At the AMSET (on HSE06's bands) level, stannite CuZn2InS4 shows a mobility of electrons in the photodiode of 346.9 cm²/(V s) and a mobility of holes in the photodiode of 40.9 cm²/(V s).